At the DFT-r2SCAN level, Bi2SmO4I (P4/mmm) (at T = 600 K) shows a median heat-carrier speed in the most thermally conductive direction of 1.7 km s⁻¹ and a median lifetime of the phonons responsible for heat conduction along the easiest heat-flow direction of 4.2 ps.
According to r2SCAN+rVV10 with HSE06 band edges, the hexagonal Ta2AlC(0001)/monoclinic YNbO4(010) interface (remark: this method failed a lab check: a barrier's change between two metals on one substrate) has an n-type barrier height of 0.737 eV and a p-type barrier height of 4.45 eV.
At the HSE06 + spin-orbit coupling level, holes in ZnPt3O6 (Cmmm) shows a thermopower S with 1e+18 carriers/cm³ at 300 K of 680 μV K⁻¹, a thermopower S with 1e+19 carriers/cm³ at 300 K of 482 μV K⁻¹, a thermopower S with 1e+20 carriers/cm³ at 300 K of 282 μV K⁻¹ and a thermopower S with 1e+21 carriers/cm³ at 300 K of 66 μV K⁻¹.
According to r2SCAN shifted to the HSE06 gap, Zr4Sr4O11 (P1) has a zero-frequency electronic refractive index of 2.28, a high-frequency dielectric constant ε∞ of 5.18, a RI at 589 nm of 1.99, a birefringence Δn at long wavelengths of 0.117, a birefringence at 589 nm of 0.696 and a photon energy at which the direct absorption coefficient reaches 1 μm⁻¹ of 1.32 eV.
At the DFT-PBEsol level, Hf2La2O7 (P21) shows a volume of 14.0 Å^3/atom.
According to r2SCAN+rVV10, C6H7K2NO9S (P-1) has an elastic shear modulus of 7.7 GPa, a Young's modulus (Y) of 20.7 GPa, a Poisson's ratio σ of 0.35, a density of 1.95 g/cm³, a B of 21.3 GPa and an elastic anisotropy (universal index) of 5.6.
At the DFT-r2SCAN level, AlGaF6 (R-3) (temperature: 300, grain: 20) shows a lattice contribution to the c-axis thermal conductivity at 300 K from Boltzmann transport theory at the r2SCAN level of 15.27 W/m-K.
According to DFT-r2SCAN, RaGa2O4 (P6322) has a hole effective mass in the ab plane of 20 m₀ and a c-axis hole effective mass of 3.6 m₀.